{"formula": "In2Al2NAs3", "sg": "P-4m2", "xc": "DFT (PBEsol)", "volume of the conventional unit cell (8 atoms) [Å³]": 175.8}